tetragonal Mn2LuBaO6 in P4/mmm by PBEsol+U (remark: another spin order may be lower) -> net magnetic moment 6.89 μB/formula unit
NaTaSe2 in P63/mmc by DFT (r2SCAN) -> net magnetic moment 0.00 μB/formula unit
monoclinic OsInO4 in P2/c by DFT (r2SCAN) -> net magnetic moment 0.00 μB/formula unit
orthorhombic MoYN2 in Pnma by DFT-PBEsol -> net magnetic moment 0.00 μB/formula unit
monoclinic Ti2Sc2O7 in C2/m by hybrid DFT (HSE06) -> net magnetic moment 0.00 μB/formula unit
CoNi2Cu in Cmmm by DFT-PBE (remark: another spin order may be lower) -> net magnetic moment 2.72 μB/formula unit
EuF3 in P63/m by hybrid DFT (HSE06) -> net magnetic moment 6.0 μB/formula unit
TaMn2Pt in P4/mmm by DFT (r2SCAN) -> net magnetic moment 4.9 μB/formula unit